First-principles data

HfTaNb6 (space group Amm2) by r²SCAN -> reflectance at 450 nm 51 %, reflectance at 550 nm 49 %, reflectance at 633 nm 59 %, reflectance at 650 nm 62 %